Computed values

r2SCAN run on BaSrYBiO6 in F-43m finished: E_above_hull = 52 meV atom⁻¹, atomisation energy per atom = 5.35 eV/atom, D_calc = 6.58 g/cm^3, formation energy with SOC = -2.573 eV/atom
r2SCAN run on La3YO6 in Ia-3, (111) surface, ending in 3 O over 3 O and 3 O, from the bulk band edges finished: surface electron affinity = 1.8 eV
r2SCAN run on 2H-Ge0.5Si0.5 finished: mean Bader atomic volume of germanium = 23.4 Å3, mean Bader atomic volume of silicon = 19.2 Å3
HSE06 run on CuGePAs in R3m finished: D(E) averaged from about 0.2 eV below to about 0.2 eV above E_F = 0.263 states/eV per atom, Fermi-surface average of v_F = 6.820 10⁵ m/s